DFT results

With r2SCAN+rVV10, we obtain for trigonal Ni2TiS3 in P-3m1, #164 (remark: the magnetic order is undecided) a net magnetic moment of 0.00 μB/atom. With r2SCAN+rVV10, we obtain for tetragonal LiGdCl4 in I4_1/a, #88 a density of 3.75 g/cm³, an energy above competing phases of 10 meV/atom and a cohesive energy of 4.35 eV/atom. With Boltzmann equation in PET-OMat, on a structure that the potential relaxed and DFT didn't, we obtain for rhombohedral Li2Tm3PS4 in R3m, #160 (temperature: 300) a mean lattice thermal conductivity at 300 K by the Boltzmann equation in a learned potential of 5.47 W/(m K), a lattice thermal conductivity in its best direction at 300 K by the Boltzmann equation in a learned potential of 7.26 W/(m K), a lattice thermal conductivity in its worst direction at 300 K by the Boltzmann equation in a learned potential of 1.87 W/(m K), a ratio of the best direction's lattice thermal conductivity to the worst's at 300 K by the Boltzmann equation in a learned potential of 3.88, a mean lattice thermal conductivity with one isotope of each element at 300 K by the Boltzmann equation in a learned potential of 5.48 W/(m K) and a mean width of the phonons, as a share of their frequency, at 300 K by the Boltzmann equation in a learned potential of 2.3 %. Calculations on tetragonal Ti2Cd in I4/mmm, #139 (+1.6% (001) biaxial strain, out-of-plane dimension fixed) with DFT-r2SCAN (remark: doubtful) yield a Drude plasma energy (in the basal plane) of 3.055 eV. Calculations on beta-tin nitride (under uniaxial strain of +1.5% in the [11-20] direction) with MACE-MPA-0 (machine-learned potential) yield an energy relative to the unstrained cell of 1.268 meV/atom and a uniaxial stress, positive in tension of 1.560 GPa. Calculations on a (11-20) slab of rhombohedral ordered InP0.5As0.5 in R3m, #160 (8.5 Å thick film) with r2SCAN+D4 yield a calculated band gap of 1.42 eV. With r2SCAN+rVV10, we obtain for RbBiTi2O6 in P4/mmm an energy above competing phases of 66 meV/atom. Calculations on monoclinic MnRuF5 in C2/c, #15 with DFT-r2SCAN yield a formation energy of -2.28 eV/atom.